r2SCAN+D4 run on rhombohedral Bi2Te3 (space group R-3m) finished: frequency of the softest optical mode at the Brillouin-zone center = 38 cm-1, highest Γ-point phonon frequency including LO–TO splitting = 146 cm-1, cross-plane static permittivity ε_s = 20.53
HSE06 run on rhombohedral Sr4HfO6(10-11) slab (space group R-3c), O-terminated, with 2 Sr beneath, from the bulk band edges finished: surface electron affinity = -0.9 eV
r2SCAN+rVV10 with HSE06 band edges run on copper zinc germanium selenide (101)/hexagonal molybdenum disulfide (0001) interface finished: valence band offset of Cu2ZnGeSe4 with respect to MoS2 = -0.07 eV, conduction band offset of Cu2ZnGeSe4 with respect to MoS2 = -0.72 eV
r2SCAN shifted to the HSE06 gap run on orthorhombic Mg(HF2)2 (space group Fddd) finished: index of refraction along a at a wavelength of 589 nm = 1.43, index of refraction along b at a wavelength of 589 nm = 1.41, n (E ∥ c, λ = 589 nm) = 1.36
r2SCAN with HSE06 band edges run on monoclinic Zn2MoO4(TeO3) (space group P21), substitutional F impurity at the O site, Wyckoff site 2a, (x, y, z) = (0.25, 0.99, 0.05), atomic chemical potentials minimizing the defect formation energy (remark: further charges may be stable) finished: E_form at the VBM (q = +1) = -2.30 eV
r²SCAN run on orthorhombic Y2IrSi3 (space group Fmmm) finished: worst-axis ρ_0λ = 40.1 ×10⁻¹⁶ Ω m²
r2SCAN+rVV10 run on monoclinic Si2HI (space group P21) finished: layer thickness z_max − z_min from atomic coordinates = 5.58 angstrom, interlayer distance in the bulk crystal = 7.75 angstrom, closest interlayer contact distance = 3.08 angstrom
HSE06 run on MoCu2 (space group Fd-3m), on the lattice of MoNi2 finished: computed energy band gap = 0.0 eV